- SnTi2Te6 [C2/m]: rVV10 lowest optical phonon at the zone centre (negative if imaginary) 36.81 cm⁻¹